Cs3TaS4 [I-43m] | r2SCAN | density 3.892 g/cm³ | mean distance to the nearest neighbour 2.723 Å | lattice constant a 8.453 Å | mean distance from the Cs site to its 4 nearest neighbours 3.454 Å